First-principles data

## Mg2GaVN4 (space group Pmn21)
r2SCAN shifted to the HSE06 gap results
refractive index along the a axis at 589 nm: 2.50
nb(589 nm): 2.38
refractive index along the c axis at 589 nm: 2.49

## magnesium orthosilicate (space group Cmc2_1)
r2SCAN shifted to the HSE06 gap results
refractive index along the a axis at 589 nm: 1.74
nb(589 nm): 1.73
refractive index along the c axis at 589 nm: 1.72
measured: Mg2SiO4 (forsterite): refractive index 1.67 (at 589 nm, single value for birefringent crystal)

## Ca4GeBr4 (space group C2/m)
r2SCAN+rVV10 shifted to the HSE06 gap results
refractive index at 589 nm in a direction 18° from the a axis: 2.72
nb(589 nm): 2.79
refractive index at 589 nm at 48° to the c axis: 2.82

## Ag2Cu2TiS4 (space group I-42m)
r2SCAN shifted to the HSE06 gap results
ordinary index no at 589 nm (E ⊥ c): 2.96
refractive index along the c axis at 589 nm: 2.86